DFT results

La3Te2S in P-3m1; PBEsol; B$_{0}$: 69 GPa
In2SnGeTe4 in P2/m; r2SCAN+rVV10; B$_{0}$: 50 GPa
Cs$_{2}$Rb$_{2}$Cd$_{4}$Sb$_{3}$As in I4mm; MACE-MPA-0 (machine-learned potential); B$_{0}$: 17 GPa
La$_{2}$CSe in R$\bar{3}$m; r2SCAN; B$_{0}$: 83 GPa
TcP$_{3}$ in Pnma; r2SCAN; B$_{0}$: 169 GPa
Nd2BeO3 in Immm; PBEsol; B$_{0}$: 162 GPa
Ti$_{7}$V$_{8}$SiO$_{28}$ in P1; r2SCAN+U; B$_{0}$: 133 GPa
CsAgCdS$_{2}$ in Cccm; r2SCAN+rVV10; B$_{0}$: 26 GPa
ordered Sc$_{2}$Se$_{2.5}$S$_{0.5}$ in C2/m; r2SCAN; B$_{0}$: 52 GPa
NaSiB$_{3}$ in R$\bar{3}$m; r2SCAN; B$_{0}$: 112 GPa
Al$_{5}$InP$_{2}$As$_{3}$Sb in Pmm2; PBEsol; B$_{0}$: 70 GPa
MgCdZnSe$_{3}$ in Imm2; PBEsol; B$_{0}$: 54 GPa
Zr$_{2}$NiSi$_{2}$ in P4/mbm; PBEsol; B$_{0}$: 162 GPa
Ta$_{2}$AuC in P6$_{3}$/mmc; r2SCAN; B$_{0}$: 232 GPa
Al3Se2 in R-3m; PBEsol; B$_{0}$: 63 GPa
Ca2Fe7O11 in C2/m; r2SCAN+U; B$_{0}$: 167 GPa
V$_{2}$Si$_{2}$O$_{7}$ in Fd$\bar{3}$m; r2SCAN+U; B$_{0}$: 282 GPa
Li$_{16}$Zn$_{8}$Al$_{16}$Se$_{39}$ in P1; r2SCAN+rVV10; B$_{0}$: 42 GPa
Ba2SrV2O8 in R3m; r2SCAN; B$_{0}$: 82 GPa
Ti$_{4}$In$_{2}$BN in P$\bar{3}$m1; r2SCAN; B$_{0}$: 129 GPa
Y3Sb2As in P-3m1; r2SCAN+rVV10; B$_{0}$: 71 GPa
InW2O6 in Fm-3m; r2SCAN+rVV10; B$_{0}$: 241 GPa
TiSi$_{3}$C$_{4}$ in P3m1; GAM; B$_{0}$: 194 GPa
BaBiSb in P21/m; r2SCAN+rVV10; B$_{0}$: 32 GPa